Calculated properties

Fe3Co4Al (space group P4/mmm) / r2SCAN / vibrational entropy (50 K): 4.8 J/(mol K) / vibrational entropy (100 K): 36.0 J/(mol K) / vibrational entropy (200 K): 119.2 J/(mol K) / vibrational entropy (298 K): 185.6 J/(mol K) / vibrational entropy (600 K): 316.8 J/(mol K) / vibrational entropy (1000 K): 416.8 J/(mol K)
AgZnPS4 (space group I-4) / r2SCAN / isochoric heat capacity (50 K): 49.0 J/(mol K) / isochoric heat capacity (100 K): 89.6 J/(mol K) / isochoric heat capacity (200 K): 133.7 J/(mol K) / isochoric heat capacity (298 K): 151.9 J/(mol K) / isochoric heat capacity (600 K): 168.0 J/(mol K) / isochoric heat capacity (1000 K): 172.2 J/(mol K)
Nb2Re2S5Te3 (space group P3m1) / PBEsol+DMFT / electronic heat capacity coefficient γ: 27.53 mJ/(mol K²)
Hf4CoGe (space group I422) / r2SCAN / energy above hull: 82 meV/atom / cohesive energy: 6.09 eV/atom / states at Fermi level: 0.69 per eV per atom / unenhanced Sommerfeld coefficient: 9.72 mJ/(mol K²) / density: 12.55 g/cm³ / formation energy with spin-orbit coupling: -0.419 eV/atom
Ti5VGa6 (space group Immm) / r2SCAN / energy above hull: 7 meV/atom / cohesive energy: 4.25 eV/atom / states at Fermi level: 0.47 per eV per atom / unenhanced Sommerfeld coefficient: 13.2 mJ/(mol K²) / density: 6.44 g/cm³
Bi2TiO5 (space group Cmc2_1) / r2SCAN / vibrational entropy (50 K): 26.4 J/(mol K) / vibrational entropy (100 K): 70.4 J/(mol K) / vibrational entropy (200 K): 147.2 J/(mol K) / vibrational entropy (298 K): 206.4 J/(mol K) / vibrational entropy (600 K): 328.8 J/(mol K) / vibrational entropy (1000 K): 427.2 J/(mol K)
VRu3, (111) film, about 9 Å thick, with Ni for the outermost Ru / PBEsol+DMFT / electronic heat capacity coefficient γ: 15.436 mJ/(mol K²)
CuMg2InS4 (space group I-42m) / r2SCAN / isochoric heat capacity (50 K): 48.0 J/(mol K) / isochoric heat capacity (100 K): 100.0 J/(mol K) / isochoric heat capacity (200 K): 158.4 J/(mol K) / isochoric heat capacity (298 K): 178.4 J/(mol K) / isochoric heat capacity (600 K): 193.6 J/(mol K) / isochoric heat capacity (1000 K): 197.6 J/(mol K)